{"compound": "K2CaThTe4", "space_group": "P2/m, no. 10", "method": "r²SCAN+rVV10", "shortest Th–Te distance [angstrom]": 3.11, "shortest Ca–Te distance [angstrom]": 3.19, "shortest K–Te distance [angstrom]": 3.46}
{"compound": "WC(11-20)/rhombohedral Al2O3(01-12) stack", "method": "r²SCAN+rVV10", "remark": "this method failed a lab check: work of separation", "ideal work of separation (W_sep) [J m⁻²]": 1.44}